compound & space group & functional & result \\
\hline
tetragonal Bi2TmO4Cl & P4/mmm & r2SCAN meta-GGA & B0 80 GPa \\
monoclinic Al4CaO7 & C2/c & PBE+D3 & computed direct band gap 4.12 eV \\